According to DFT-r2SCAN, B2 AgY has a cell volume V (Z = 1) of 47.66 Å³.
According to MACE-MPA-0 (machine-learned potential), CuAg₂Li₃ in Amm2 has a cell volume V (12 atoms) of 189.6 Å³ and a volume per atom of 15.80 Å³.